{"formula": "indium iridium oxide InIrO4", "sg": "P2/c, monoclinic", "case": "(1 1 -1) face", "xc": "DFT (r2SCAN)", "vacuum work function [eV]": 5.8}